## Ti2WCu (space group P4/mmm)
LDA results
volume of the unit cell: 57.41 Å³
number of formula units Z: 1

## Ti₃Nb₃Al₂C₄ (space group P3m1)
r²SCAN results
volume of the unit cell: 157.0 Å³
number of formula units Z: 1
volume per atom: 13.08 Å³